First-principles data

cubic FeAl (space group #221) by RPBE (remark: other calculations of this phase find no net moment) => total spin moment 0.74 μB/formula unit